Simulation summary

compound & symmetry & system & method & theoretical electronic band gap [eV] \\
\hline
ZrNiAl (10$\bar{1}$0) surface & P$\bar{6}$2m & 17.9 Å slab & PBE & 0.00 \\